DFT-PBEsol gives tetragonal BiLu2N (space group #129) a cell volume V (Z = 2) of 169.7 Å³.

PET-OMat-S (machine-learned potential) gives trigonal AgCl6Cs2Sc (space group #164) a cell volume V (Z = 1) of 320.2 Å³ and a volume per atom of 32.02 Å³.

SCAN+rVV10 predicts that fluorite O2Zr has a cell volume V (12 atoms) of 131.1 Å³.

DFT-PBE gives orthorhombic NbO4V (space group #65) a cell volume V of 133.7 Å³ and a number of formula units Z of 2.

r2SCAN+rVV10 gives rhombohedral CsRhSe2 (space group #166) a cell volume V (hexagonal axes, Z = 3) of 300.5 Å³.

DFT-PBEsol gives tetragonal PbPd5Sn (space group #123) a cell volume V (7 atoms) of 122.3 Å³.

DFT-r2SCAN predicts that trigonal AlLiSe2 (space group #164) has a cell volume V (4 atoms) of 74.53 Å³.

r2SCAN+rVV10 predicts that BaMg2RhH8 (space group R-3m) has a cell volume V (hexagonal axes, 36 atoms) of 381.6 Å³.